Simulation summary

SrNi10P6 (#62) by r²SCAN => reflectance (450 nm) 47 %, reflectance (550 nm) 54 %, reflectance (633 nm) 57 %, reflectance (650 nm) 58 %
Sn3GeO8 (#71), temperature: 600 K by r²SCAN => frequency below which heat is carried (50%) 98 cm-1, frequency below which heat is carried (90%) 251 cm-1
Fr2Na2IrO4 (#12) by r2SCAN shifted to the HSE06 gap => refractive index at long wavelengths 2.01, electronic permittivity 4.04, refractive index at 589 nm 2.15, birefringence at long wavelengths 0.128, birefringence at 589 nm 0.162, onset of direct absorption at 1 per μm 2.17 eV
C6H15Cl3N3Sc (#11) by r2SCAN+rVV10 => mean Bader basin volume (N) 9.4 Å³, mean Bader basin volume (H) 6.7 Å³, mean Bader basin volume (Sc) 9.8 Å³, mean Bader basin volume (C) 8.2 Å³, mean Bader basin volume (Cl) 36.3 Å³
BaLaRhO4 (#107) by r²SCAN => volume 15 Å³/atom
RaAlH5 (Pna21) by r2SCAN+SOC => r2SCAN gap with the coupling 3.30 eV
monolayer Mo0.75W0.25Se2 stacked on monolayer PtSeS by r2SCAN+rVV10 with HSE06 band edges => electron barrier from the lower sheet into the upper 0.754 eV
Y4C3 (I-43d) by GGA-PBEsol => lowest optical phonon at the zone centre (negative if imaginary) 67.23 cm⁻¹
Tl2ZnI4 (#4) by r²SCAN => r2SCAN gap without the coupling 3.15 eV
CoAl3 (#136) by r²SCAN => absorption of a small sphere in water (400 to 700 nm) 10 μm²/μm³, absorption of a small sphere in water (700 to 1350 nm) 4.7 μm²/μm³
GdMoN3 (#15) by r2SCAN shifted to the HSE06 gap => refractive index at 589 nm (at 32° from a) 2.83, refractive index at 589 nm (along b) 2.90, refractive index at 589 nm (at 52° from c) 3.06
Fr2RbH3 (#139), -3% isotropic strain within the (100) plane by SG4 => lowest optical phonon at the zone centre (negative if imaginary) 22.35 cm⁻¹